DFT results

Within r2SCAN+rVV10 with HSE06 band edges, As at an interstitial site in 2H-WS₂ [P6₃/mmc] is found to have an unpaired electron number in the q = +2 state of 1 and an unpaired electron number in the q = -1 state of 0.00.
Within r2SCAN+rVV10 with HSE06 band edges, a Se monovacancy in ScPSe₃S [P1̄] (Wyck. 2i, x/a = 0.12, y/b = 0.54, z/c = 0.79) (remark: further charges may be stable) is found to have an unpaired electron number in the q = +2 state of 0.00, an unpaired electron number in the q = +1 state of 1 and an unpaired electron number in the q = 0 state of 0.00.
Within r2SCAN with HSE06 band edges, As replacing Si in coesite (SiO₂) (on the 8f position with (x, y, z) = (0.22, 0.41, 0.46)) is found to have an unpaired electron number in the q = +1 state of 0.00, an unpaired electron number in the q = 0 state of 1 and an unpaired electron number in the q = -1 state of 0.00.
Within r2SCAN with HSE06 band edges, O vacancy in La2WO6 [Pmn21] (site 2a at 0 0.01 0.54) (remark: further charges may be stable) is found to have an unpaired electron number in the q = +2 state of 0.00 and an unpaired electron number in the q = +1 state of 1.
Within r2SCAN with HSE06 band edges, Mg replacing In in ordered In₀.₁₂₅Al₀.₈₇₅N [Cm] (remark: further charges may be stable) is found to have an unpaired electron number in the q = 0 state of 1 and an unpaired electron number in the q = -1 state of 0.00.
Within r2SCAN with HSE06 band edges, a Li self-interstitial in Li₂MgBr₄ [Cmmm] (remark: further charges may be stable) is found to have an unpaired electron number in the q = +1 state of 0.00 and an unpaired electron number in the q = 0 state of 1.
Within r2SCAN with HSE06 band edges, an O monovacancy in rhombohedral LaAlO₃ (remark: further charges may be stable) is found to have an unpaired electron number in the q = +2 state of 0.00, an unpaired electron number in the q = +1 state of 1 and an unpaired electron number in the q = 0 state of 0.00.
Within r2SCAN with HSE06 band edges, interstitial O in Bi6SeO12 [R-3] is found to have an unpaired electron number in the q = +2 state of 0.00, an unpaired electron number in the q = 0 state of 0.00, an unpaired electron number in the q = -1 state of 1 and an unpaired electron number in the q = -2 state of 0.00.
Al on Si's site in La2Ti2SiO9 [C2/m] was studied in r2SCAN with HSE06 band edges, where its unpaired electron number in the q = +2 state equals 1, its unpaired electron number in the q = +1 state equals 0.00 and its unpaired electron number in the q = -1 state equals 0.00.
Cr replacing Al in alpha-SrAl₂O₄ (2a (0.22, 0.32, 0.71)) was studied in r2SCAN with HSE06 band edges, where its unpaired electron number in the q = +3 state equals 0.00, its unpaired electron number in the q = +2 state equals 1, its unpaired electron number in the q = +1 state equals 2, its unpaired electron number in the q = 0 state equals 3 and its unpaired electron number in the q = -1 state equals 4.
Within r2SCAN+rVV10 with HSE06 band edges, interstitial Zn in CdZn2Te3 [Cc] is found to have an unpaired electron number in the q = +2 state of 0.00, an unpaired electron number in the q = +1 state of 1 and an unpaired electron number in the q = 0 state of 0.00.
Within r2SCAN+rVV10 with HSE06 band edges, Bi on Cu's site in BiCuS2 [Pnma] (remark: further charges may be stable) is found to have an unpaired electron number in the q = +2 state of 0.00, an unpaired electron number in the q = +1 state of 1 and an unpaired electron number in the q = 0 state of 0.00.
Pt replacing Zr in baddeleyite (ZrO₂) was studied in r2SCAN with HSE06 band edges, where its unpaired electron number in the q = +2 state equals 0.00, its unpaired electron number in the q = +1 state equals 1, its unpaired electron number in the q = 0 state equals 0.00, its unpaired electron number in the q = -2 state equals 0.00 and its unpaired electron number in the q = -4 state equals 0.00.
Within r2SCAN with HSE06 band edges, Fe replacing Mg in ordered MgSe₀.₈S₀.₂ [Immm] (Wyck. 4i, x/a = 0, y/b = 0, z/c = 0.2) is found to have an unpaired electron number in the q = +1 state of 5, an unpaired electron number in the q = 0 state of 4 and an unpaired electron number in the q = -1 state of 3.
Within r2SCAN with HSE06 band edges, Cr replacing Zn in Ba₂ZnO₃ [C2/c] is found to have an unpaired electron number in the q = +4 state of 0.00, an unpaired electron number in the q = +3 state of 1, an unpaired electron number in the q = +2 state of 2, an unpaired electron number in the q = +1 state of 3, an unpaired electron number in the q = 0 state of 4 and an unpaired electron number in the q = -1 state of 5.
Within r2SCAN with HSE06 band edges, a Bi monovacancy in Sr₂Bi₂O₇ [Imma] (Wyckoff 4d, x = 0.25, y = 0.25, z = 0.75) (remark: further charges may be stable) is found to have an unpaired electron number in the q = +3 state of 2 and an unpaired electron number in the q = +2 state of 1.
Ta at an interstitial site in rhombohedral AlF₃ was studied in r2SCAN with HSE06 band edges, where its unpaired electron number in the q = +5 state equals 0.00, its unpaired electron number in the q = +4 state equals 1, its unpaired electron number in the q = +2 state equals 1, its unpaired electron number in the q = +1 state equals 2, its unpaired electron number in the q = 0 state equals 1 and its unpaired electron number in the q = -1 state equals 0.00.
Within r2SCAN+rVV10 with HSE06 band edges, Ni replacing Ge in alpha-GeS (remark: further charges may be stable) is found to have an unpaired electron number in the q = 0 state of 2, an unpaired electron number in the q = -1 state of 1 and an unpaired electron number in the q = -3 state of 1.
O vacancy in Hg(NO3)(OH) [P21/c] (site 4e at 0.44 0.2 0.5) was studied in r2SCAN+rVV10 with HSE06 band edges (remark: further charges may be stable), where its unpaired electron number in the q = +2 state equals 0.00, its unpaired electron number in the q = +1 state equals 1 and its unpaired electron number in the q = 0 state equals 0.00.
A W monovacancy in Ca₂MgWO₆ [P2₁/c] was studied in r2SCAN with HSE06 band edges (remark: further charges may be stable), where its unpaired electron number in the q = +4 state equals 2, its unpaired electron number in the q = +3 state equals 1, its unpaired electron number in the q = +2 state equals 0.00, its unpaired electron number in the q = 0 state equals 0.00 and its unpaired electron number in the q = -2 state equals 0.00.
Within r2SCAN+rVV10 with HSE06 band edges, F replacing Se in KLi₂AsSe₄ [I4̄2m] is found to have an unpaired electron number in the q = +1 state of 0.00, an unpaired electron number in the q = 0 state of 1 and an unpaired electron number in the q = -1 state of 0.00.
Within r2SCAN with HSE06 band edges, F replacing O in Ca₂Al₂Hf₂O₉ [Pbcn] (8d site (0.01, 0.23, 0.93)) (remark: further charges may be stable) is found to have an unpaired electron number in the q = +1 state of 0.00, an unpaired electron number in the q = 0 state of 1 and an unpaired electron number in the q = -1 state of 0.00.
Within r2SCAN with HSE06 band edges, Al replacing Si in ZrSi₂O₆ [C2/c] (remark: further charges may be stable) is found to have an unpaired electron number in the q = 0 state of 1 and an unpaired electron number in the q = -1 state of 0.00.
N replacing S in Mg₂HgS₃ [Fdd2] (Wyckoff position 16b at (0, 0.25, 0.37)) was studied in r2SCAN with HSE06 band edges (remark: further charges may be stable), where its unpaired electron number in the q = +3 state equals 2, its unpaired electron number in the q = +2 state equals 1, its unpaired electron number in the q = +1 state equals 0.00 and its unpaired electron number in the q = -1 state equals 0.00.
Within r2SCAN with HSE06 band edges, an Al monovacancy in CaFe2O4-type MgAl₂O₄ (Wyck. 4c, x/a = 0.06, y/b = 0.25, z/c = 0.38) (remark: further charges may be stable) is found to have an unpaired electron number in the q = +1 state of 0.00, an unpaired electron number in the q = -2 state of 1 and an unpaired electron number in the q = -3 state of 0.00.
Sn replacing Sb in Rb₂Sb₂Se₃S [P1] (1a (0.73, 0.26, 0.47)) was studied in r2SCAN+rVV10 with HSE06 band edges, where its unpaired electron number in the q = +1 state equals 0.00, its unpaired electron number in the q = 0 state equals 1 and its unpaired electron number in the q = -1 state equals 0.00.
Within r2SCAN with HSE06 band edges, antisite Se on the Cd sublattice in ordered Cd₀.₂Zn₀.₈Se [R3m] is found to have an unpaired electron number in the q = +2 state of 0.00, an unpaired electron number in the q = +1 state of 1, an unpaired electron number in the q = 0 state of 0.00 and an unpaired electron number in the q = -2 state of 0.00.
A Hf self-interstitial in Ca₆HfO₈ [Fm3̄m] was studied in r2SCAN with HSE06 band edges (remark: further charges may be stable), where its unpaired electron number in the q = +4 state equals 0.00, its unpaired electron number in the q = +3 state equals 1, its unpaired electron number in the q = +1 state equals 3, its unpaired electron number in the q = -1 state equals 1 and its unpaired electron number in the q = -2 state equals 0.00.
Within r2SCAN+rVV10 with HSE06 band edges, C replacing As in Sr₄SbAsO [I4mm] is found to have an unpaired electron number in the q = +2 state of 3, an unpaired electron number in the q = +1 state of 2, an unpaired electron number in the q = 0 state of 1 and an unpaired electron number in the q = -1 state of 0.00.
Within r2SCAN+rVV10 with HSE06 band edges, antisite Sb on the Al sublattice in ordered In₀.₂₅Al₀.₇₅Sb [P4̄3m] is found to have an unpaired electron number in the q = +2 state of 0.00, an unpaired electron number in the q = +1 state of 1 and an unpaired electron number in the q = 0 state of 0.00.
La on Ba's site in dolomite-type BaTi(BO3)2 [R-3] was studied in r2SCAN with HSE06 band edges (remark: further charges may be stable; The perfect crystal gains by a distortion that a defect or a carrier set off in another calculation, so it is probably unstable at 0 K, and these numbers are for the undistorted form), where its unpaired electron number in the q = +1 state equals 0.00 and its unpaired electron number in the q = 0 state equals 1.
Within r2SCAN with HSE06 band edges, Mg replacing Li in Li₂HfO₃ [C2/c] (4e (0, 0.24, 0.25)) (remark: further charges may be stable) is found to have an unpaired electron number in the q = +1 state of 0.00 and an unpaired electron number in the q = 0 state of 1.